Within DFT (r2SCAN), MgMo₄Rh₅ (P4/mmm) is found to have a mean Bader charge on magnesium atoms of 1.55 e, a mean Bader charge on molybdenum atoms of 0.72 e and a mean Bader charge on rhodium atoms of -0.88 e.
Hf₂NiC (Cmcm) was studied in DFT (r2SCAN), where its mean Bader charge on hafnium atoms equals 1.76 e, its mean Bader charge on nickel atoms equals -1.34 e and its mean Bader charge on carbon atoms equals -2.18 e.
Within DFT (r2SCAN), PbAuAsO4 (P2/c) is found to have a mean Bader charge on lead atoms of 1.50 e, a mean Bader charge on gold atoms of 0.43 e, a mean Bader charge on arsenic atoms of 2.81 e and a mean Bader charge on oxygen atoms of -1.19 e.
Within DFT (r2SCAN), BaCu₂In₅ (Immm) is found to have a mean Bader charge on barium atoms of 1.24 e, a mean Bader charge on copper atoms of -0.46 e and a mean Bader charge on indium atoms of -0.06 e.
C₃H₃N₃S₃ (P1̄) was studied in r²SCAN+rVV10, where its mean Bader charge on carbon atoms equals 0.66 e, its mean Bader charge on hydrogen atoms equals 0.50 e, its mean Bader charge on nitrogen atoms equals -1.32 e and its mean Bader charge on sulfur atoms equals 0.16 e.
CaFe₂SiC (Cmcm) was studied in DFT (r2SCAN), where its mean Bader charge on calcium atoms equals 1.39 e, its mean Bader charge on iron atoms equals 0.16 e, its mean Bader charge on silicon atoms equals -0.48 e and its mean Bader charge on carbon atoms equals -1.23 e.
RaSrAm₂O₆ (P2₁/m) was studied in DFT (r2SCAN), where its mean Bader charge on radium atoms equals 1.59 e, its mean Bader charge on strontium atoms equals 1.63 e, its mean Bader charge on americium atoms equals 2.27 e and its mean Bader charge on oxygen atoms equals -1.30 e.
Hf₂TiZn₆ (P6/mmm) was studied in DFT (r2SCAN), where its mean Bader charge on hafnium atoms equals 1.32 e, its mean Bader charge on titanium atoms equals 1.24 e and its mean Bader charge on zinc atoms equals -0.65 e.
Within DFT (r2SCAN), Ti₅Ru₄Au (P4/mmm) is found to have a mean Bader charge on titanium atoms of 1.44 e, a mean Bader charge on ruthenium atoms of -1.48 e and a mean Bader charge on gold atoms of -1.27 e.
Mg₄NiIn (Immm) was studied in DFT (r2SCAN), where its mean Bader charge on magnesium atoms equals 1.42 e, its mean Bader charge on nickel atoms equals -2.90 e and its mean Bader charge on indium atoms equals -2.78 e.
Ca₂Pd₃ZnGa₄ (P4̄m2) was studied in DFT (r2SCAN), where its mean Bader charge on calcium atoms equals 1.44 e, its mean Bader charge on palladium atoms equals -1.03 e, its mean Bader charge on zinc atoms equals -0.13 e and its mean Bader charge on gallium atoms equals 0.08 e.
U₃Co₄Ge₇ (I4/mmm) was studied in DFT (r2SCAN), where its mean Bader charge on uranium atoms equals 1.50 e, its mean Bader charge on cobalt atoms equals -0.43 e and its mean Bader charge on germanium atoms equals -0.40 e.